First-principles data

Task: estimate the r²SCAN result for CrPt₃Si₄Y₂ (P-4m2).
Answer: average Bader volume of Y 14.8 Å3, average Bader volume of Cr 12.5 Å3, average Bader volume of Pt 25.1 Å3 and average Bader volume of Si 13.3 Å3

Q: What does r²SCAN give for Hf₃O₁₂SnSr₄ (P-1)?
A: The elastic constant C11 is 283 GPa, the elastic constant C12 is 115 GPa, the elastic constant C13 is 107 GPa, the elastic constant C22 is 284 GPa, the elastic constant C23 is 93.7 GPa and the elastic constant C33 is 301 GPa.

Task: estimate the r2SCAN+U result for a neutral vacancy on the iron sublattice in FeK₂O₇P₂ (P-42₁m) (at the Fe-rich extreme).
Answer: total magnetic moment change ΔM 6 Bohr magnetons

Q: What does a learned potential, on a structure that the potential relaxed and DFT didn't give for AsIr₄Si₃ (Cmc2₁)?
A: The mean atomic volume of the structure optimised with a machine-learned potential and not with DFT is 14.42 Å³/atom, the formation energy from a machine-learning potential on its own relaxed structure without DFT relaxation is -0.575 eV per atom and the machine-learned force field energy above the hull of competing phases (MLFF-optimised geometry, not optimised by DFT) is 45 meV per atom.